First-principles data

| crystal | space group | system | theory | remark | result |
|---|---|---|---|---|---|
| SrNi2O4 | P21/m | at 600 K | r²SCAN+U | - | median speed (heat carriers along the best direction) 2.4 km/s; median lifetime (heat carriers along the best direction) 1.5 ps |
| ordered Cd0.5Zn0.5SnN2 | Pc | - | r²SCAN+rVV10 | - | bulk modulus 145 GPa |
| C13H16N2O9 | P21 | - | r²SCAN+rVV10 | - | volume 8.5 Å³ per atom |
| MoAl2 | Cmcm | - | DFT (r2SCAN) | - | bulk modulus 157 GPa |
| LiAsF6 (lithium hexafluoroarsenate(V)) | R-3 | - | r²SCAN shifted to the HSE06 gap | - | onset of direct absorption at 1 per μm 8.74 eV; calculated onset above band gap 0.36 eV; onset of direct absorption at 10 per μm 8.96 eV; direct absorption at 589 nm 0.00 per μm; efficiency of an ideal solar cell 0.5 μm thick by direct absorption 0.0 % |
| monoclinic Ga2O3 (100) grown on tetragonal ScPO4 (110) | - | - | r²SCAN+rVV10 | - | work of separation 0.614 J/m²; shortest distance across 2.04 Å; interface dipole -0.149 eV |
| HgSbAs | C2/m | - | hybrid DFT (HSE06) | - | calculated band gap 0.00 eV |
| Cu2O3 (copper sesquioxide) | Fdd2 | vacant Cu site (Va_Cu) | hybrid DFT (HSE06) | further charges may be stable | transition level above valence band (+2/+1) 0.51 eV; transition level below conduction band (+2/+1) 1.03 eV |
| Ni5SiAs | P4/mmm | ε_[001] = +1%, uniaxial | DFT (LDA) | - | density of states within about 0.2 eV of the Fermi level 0.502 states/eV per atom; energy relative to the unstrained cell 0.303 meV/atom; uniaxial stress, positive in tension 1.074 GPa |
| Al4AsS3 | I4/mmm | uniaxial [001] strain of +3.6%, laterally clamped | DFT-PBEsol | without LO-TO splitting | top optical phonon 294 cm⁻¹ |
| AgCd2InS4 | Pmn21 | carriers: holes | HSE06 with spin-orbit coupling where it matters, averaged at 300 K, over all directions | - | mean hole mass in HSE06 1.27 mₑ |
| Rb2MgI4 | I4/mmm | - | DSH | - | calculated band gap 4.76 eV |
| ScOCl (scandium oxide chloride) | Pmmn | - | r²SCAN+rVV10 | - | electron mass (along b) 0.86 m_e; electron mass (along a) 3.2 m_e |
| calcite-type vanadium(III) borate | - | (01-18) facet, O termination above VBO | r²SCAN+U | - | outer atoms move out from slab middle (O) 0.03 Å |
| CuMg2Nb2O8 | C2/c | - | r²SCAN+U | - | Curie Weiss temperature 13 K |
| LaSe2F | Pm | - | r²SCAN+rVV10 | - | gap slope with pressure -76.7 meV/GPa; calculated gap slope with log volume 2.83 eV; calculated least direct gap slope with log volume 2.83 eV; hydrostatic bulk modulus 36.9 GPa |
| Ge2SiAs3 | C2/m | - | r²SCAN+rVV10 | - | volume 23.4 Å³ per atom |
| Nd2ONCl | P3m1 | - | DFT (r2SCAN) | - | mean Bader charge (Nd) 2.00 e; mean Bader charge (O) -1.40 e; mean Bader charge (N) -1.76 e; mean Bader charge (Cl) -0.83 e |
| Sr2CrVO6 | Fm-3m | at a temperature of 300 K | r²SCAN+U | - | lattice thermal conductivity 9.1 W/(m K); isotopically pure lattice thermal conductivity 9.2 W/(m K); lattice thermal conductivity in 100 nm grains 6.8 W/(m K); lattice thermal diffusivity 3.2 mm²/s; isochoric heat capacity 2.88 MJ/(m³ K); heat capacity weighted anharmonic linewidth percent of frequency 2.2 |
| Ni3Mn2Nb(PO4)6 | P1 | - | r²SCAN+U | - | elastic constant (C45) 7.6 GPa; elastic constant (C46) -0.6 GPa; elastic constant (C56) 8.3 GPa |
| Cu2HgSnS4 | I-42m | dilute Al solute | DFT (r2SCAN) | it replaces Sn; with a chemical potential of -0.51 eV for the replaced atom | heat of solution from its element -2.32 eV |
| Co13Ir2 | P-1 | - | DFT (r2SCAN) | - | density 11.10 g/cm³; cohesive energy 5.03 eV/atom; states at Fermi level 0.71 per eV per atom |
| SnSb4Te7 | P-3m1 | - | r²SCAN+rVV10 | - | mean electron mass 0.24 electron masses |
| BaMoOF4 | Pbcm | - | r²SCAN+U shifted to the HSE06 gap | - | refractive index at long wavelengths 1.92; electronic permittivity 3.69; refractive index at 589 nm 1.86; birefringence at long wavelengths 0.523; birefringence at 589 nm 0.643; onset of direct absorption at 1 per μm 1.80 eV |
| SbAsN6 | R3 | - | PBEsol+D3(BJ) | - | calculated smallest direct gap 0.865 eV |
| V3FeN | Cmcm | - | DFT (r2SCAN) | - | volume 11.2 Å³ per atom |
| IrAuSn2 | P-3m1 | - | DFT (r2SCAN) | - | resistivity rise at 300 K 0.34 % per K; resistivity at 77 K 2.8 μΩ cm; resistivity of 8nm wire along best of three axes at 300 K 19 μΩ cm; current weighted mean free path at 300 K 8.9 nm; Drude lifetime at 300 K 8.7 fs; electronic thermal conductivity by Wiedemann Franz at 300 K 56 W/(m K) |
| MoSi2O6 | C2/c | (11-1) surface, ending in O over Si, from the bulk band edges | r²SCAN+U | - | surface electron affinity 6.02 eV |
| CeCu2Zn3 | P6/mmm | - | DFT (r2SCAN) | - | resistivity times mean free path along worst axis 13.8 ×10⁻¹⁶ Ω m² |
| Ca2HoUO6 | R3 | - | r²SCAN+U | - | energy of formation -3.62 eV per atom |
| MgCO3 (magnesium carbonate) | P321 | - | DFT (r2SCAN) | - | isochoric specific heat at 298 K 0.885 J/(g K) |
| Pd2PtCu | Cmmm | - | DFT (r2SCAN) | - | volume 14.2 Å³ per atom |